r²SCAN shifted to the HSE06 gap predicts that LiZrNiGa (space group F-43m) has a direct-transition absorption coefficient α(589 nm) of 66 per μm and a maximum theoretical PV efficiency for a 0.5-micrometer-thick absorber (direct absorption only) of 21.4 %.
r²SCAN+rVV10 predicts that hcp rhenium (space group P6$_{3}$/mmc) has a formation energy per atom of 0.00 eV atom⁻¹.
r²SCAN+rVV10 gives Y$_{6}$GeAs$_{2}$Te$_{3}$ (space group C2/m) a ρλ product along the least favorable axis of 33.8 ×10⁻¹⁶ Ω m².
r2SCAN meta-GGA predicts that Y$_{2}$NiB$_{10}$ (space group Pbam) has a ρλ product along the least favorable axis of 33.5 ×10⁻¹⁶ Ω m².
r²SCAN+rVV10 with HSE06 band edges predicts that P63/mmc BN(0001) on I-42d CuAlS2(101) has a barrier height for holes going from BN to CuAlS$_{2}$ of -0.31 eV and a barrier height for electrons going from CuAlS$_{2}$ to BN of 2.07 eV.
r2SCAN meta-GGA gives NaLiCuF$_{4}$ (space group Imma) an electron DOS mass m$_{de}$ of 9.7 m₀, an effective density of states for electrons at T = 300 K of 7.6e+20 cm^-3, an energy separation to the next conduction band of the same spin of 0.11 eV, an effective mass (holes) of 5.1 m₀, a m$_{h}$* (DOS) of 13 m₀ and an effective density of states at the valence band edge at 300 K of 1.2e+21 cm^-3.
r2SCAN meta-GGA predicts that La$_{4}$IrPt$_{2}$ (space group C2/m) has an atomic volume of 29.9 Å^3/atom.
r2SCAN meta-GGA predicts that Sc2WMoC3 (space group Cm) has a 46 component of the elastic stiffness tensor in Voigt notation of -10.1 GPa.
HSE06 hybrid DFT predicts that FrWF$_{6}$ (space group C2/c) has a maximum magnitude of the atomic-sphere moment μ(W) of 0.44 μ_B.
r²SCAN+rVV10 gives Fr$_{2}$LiTaTe$_{4}$ (space group Fddd) an energy above the hull (EAH) of 0.0 meV atom⁻¹, a mass per unit volume of 5.67 g/cm³ and a formation energy with SOC of -0.928 eV atom⁻¹.
r2SCAN meta-GGA gives BeCdGe$_{2}$As$_{4}$ (space group I-4) a theoretical minimum direct energy gap of 0.697 eV.
PET-OMAD-S (machine-learned potential) predicts that In$_{2}$Ga$_{3}$P$_{2}$Bi$_{3}$ (space group R3m) has a bulk modulus B of 46 GPa.
HSE06 with spin–orbit coupling gives holes in the valence band of AuIn$_{5}$S$_{8}$ (space group F-43m) a peak thermoelectric power factor per relaxation time at 300 K of 28 ×10¹⁰ W/(m K² s), a peak thermoelectric power factor per relaxation time at 600 K of 42 ×10¹⁰ W/(m K² s) and a peak thermoelectric power factor per relaxation time at 900 K of 48 ×10¹⁰ W/(m K² s).
HSE06 hybrid DFT predicts that Pd$_{2}$In$_{3}$ (space group P-3m1) (+1% uniaxial strain along [11-20]) has a theoretical E$_{g}$ of 0.00 eV.
r²SCAN+rVV10 predicts that PtNi$_{2}$B (space group Cmcm) has a DOS near E$_{F}$ (about ±0.4 eV) of 0.662 states/eV per atom.
MACE-MPA-0 (machine-learned potential) predicts that a Sb substitutional on Ti in C15 TiCo$_{2}$ (space group Fd-3m) (1 in 16) has a ΔE$_{sub}$ of 1.25 eV.
r2SCAN meta-GGA predicts that ScZrAsP (space group P4/mmm) has a formation energy per atom of -1.54 eV atom⁻¹.
r²SCAN+U gives perovskite GdTiO$_{3}$ a phonon cutoff frequency of 647 cm^-1, a highest zone-center longitudinal optical phonon frequency of 642 cm^-1, a ⟨ω$_{ph}$⟩ of 326 cm^-1, a first-moment Debye temperature of 625 K, a largest phonon band gap of 56 cm^-1 and a ZPVE of 60.6 meV atom⁻¹.
r2SCAN meta-GGA predicts that BaCoRuAs2 (space group I-4m2) has a partial DOS of Ba 5d states at E$_{F}$ per eV and Ba atom of 0.49, a partial DOS of Co 3d states at E$_{F}$ per eV and Co atom of 0.55, a partial DOS of Ru 4d states at E$_{F}$ per eV and Ru atom of 0.47, a partial DOS of As 4s states at E$_{F}$ per eV and As atom of 0.021 and a partial DOS of As 4p states at E$_{F}$ per eV and As atom of 0.21.
r2SCAN meta-GGA predicts that Ni$_{2}$Pt$_{2}$Cu$_{3}$ (space group C2/m) has a mean Bader atomic volume of nickel of 10.5 Å^3, a mean Bader atomic volume of platinum of 17.1 Å^3 and a mean Bader atomic volume of copper of 10.6 Å^3.
r2SCAN meta-GGA predicts that AgSc$_{5}$S$_{8}$ (space group F-43m) has an atomic volume of 22.1 Å^3/atom.
r2SCAN meta-GGA gives TaMnRuSn (space group F-43m) a 11 component of the elastic stiffness tensor in Voigt notation of 397 GPa, a 12 component of the elastic stiffness tensor in Voigt notation of 155 GPa and a 44 component of the elastic stiffness tensor in Voigt notation of 129 GPa.
HSE06 hybrid DFT gives a vacancy–Na defect pair (V$_\text{O}$–Na$_\text{Mg}$) in MgO (magnesium oxide) a total magnetic moment in charge state +1 of 0 μ_B, a total magnetic moment in charge state 0 of 1 μ_B and a total magnetic moment in charge state -1 of 0 μ_B.
r2SCAN meta-GGA predicts that Sr$_{3}$Zn$_{9}$Al$_{2}$ (space group Immm) has a Re ε$_{r}$ at 633 nm wavelength of -11 and an imaginary permittivity ε″ at 633 nm of 22.
r2SCAN meta-GGA gives Cu$_{2}$ZnGa (space group Pmmn) an interband ε$_{2}$ at 3 eV of 17 and an interband ε$_{2}$ at 5 eV of 6.2.
r²SCAN with HSE06 band edges gives a N substitutional on O in double perovskite Sr$_{2}$SmSbO$_{6}$ (site 4e at 0.27 0.69 0.04) an unpaired electron number in the q = +3 state of 0.00, an unpaired electron number in the q = +2 state of 1, an unpaired electron number in the q = +1 state of 2, an unpaired electron number in the q = 0 state of 1 and an unpaired electron number in the q = -1 state of 0.00.
r2SCAN meta-GGA predicts that Zr2Rh3Si (space group R-3m) has an atomic volume of 15.9 Å^3/atom.
r2SCAN meta-GGA gives Y2Pd4InSi3 (space group P-4m2) a mean Bader atomic volume of yttrium of 15.6 Å^3, a mean Bader atomic volume of palladium of 20.8 Å^3, a mean Bader atomic volume of indium of 18.1 Å^3 and a mean Bader atomic volume of silicon of 16.1 Å^3.
r2SCAN meta-GGA gives Mg$_{4}$PdGa$_{3}$ (space group Pmm2) a partial DOS of Pd 4d states at E$_{F}$ per eV and Pd atom of 0.16, a partial DOS of Ga 4s states at E$_{F}$ per eV and Ga atom of 0.068 and a partial DOS of Ga 4p states at E$_{F}$ per eV and Ga atom of 0.45.
r²SCAN, for its lowest face gives Y$_{2}$ZrN$_{3}$ (space group P-3m1) a surface formation energy per unit area of 1.27 J/m2 and a workfunction ϕ of 1.74 eV.
r2SCAN meta-GGA gives Ba$_{3}$PtIn (space group C2/m) a density of states at the Fermi level of 0.69 per eV per atom.
r2SCAN meta-GGA gives Ca$_{2}$Os$_{2}$Ge$_{2}$C (space group C2/m) a mean Bader atomic volume of calcium of 13.4 Å^3, a mean Bader atomic volume of osmium of 22.3 Å^3, a mean Bader atomic volume of germanium of 21.2 Å^3 and a mean Bader atomic volume of carbon of 13.3 Å^3.